Q: What does PBEsol give for WCrO6 (P4/mmm)?
A: The cell volume V (8 atoms) is 101.8 Å³ and the volume per atom is 12.73 Å³.

Task: estimate the PET-MAD-S 1.6 (machine-learned potential) result for AlB2-type yttrium diboride.
Answer: conventional cell volume 36.72 Å³ and number of atoms in the cell 3

Task: estimate the PET-MAD-S 1.6 (machine-learned potential) result for In3Ga2Al3N8 (P3m1, #156).
Answer: unit cell volume 200.5 Å³ and number of atoms in the cell 16

Task: estimate the HSE06 result for spinel ZnSc2O4.
Answer: volume of the conventional unit cell (56 atoms) 666.4 Å³

Task: estimate the PBEsol result for NbMoAl10 (P312, #149).
Answer: volume of the unit cell 187.4 Å³, number of formula units Z 1 and volume per atom 15.62 Å³

Q: What does r2SCAN+rVV10 give for HgAt3 (C2)?
A: The volume of the unit cell (16 atoms) is 691.5 Å³.

Q: What does vdW-DF-C09 give for BaS3 (barium trisulfide) (P-42_1m, #113)?
A: The conventional cell volume is 191.6 Å³ and the number of formula units Z is 2.

Q: What does r2SCAN+rVV10 give for Cu2Pd3Te4 (P-3m1, #164)?
A: The conventional cell volume is 1482 Å³, the number of atoms in the cell is 72 and the volume per atom is 20.58 Å³.

Task: estimate the PBEsol result for RuCo2NiSi8 (Cm, #8).
Answer: volume of the conventional unit cell 317.7 Å³ and number of atoms in the cell 24

Task: estimate the PET-OMat-S (machine-learned potential) result for LaY2AlC (P4/mmm, #123).
Answer: volume of the unit cell 124.7 Å³ and number of formula units Z 1

Q: What does HSEsol give for witherite (BaCO3) (Pnma)?
A: The unit cell volume (Z = 4) is 296.2 Å³.

Q: What does r2SCAN+rVV10 give for SrCaSi (Pnma)?
A: The conventional cell volume (Z = 4) is 359.3 Å³ and the volume per atom is 29.94 Å³.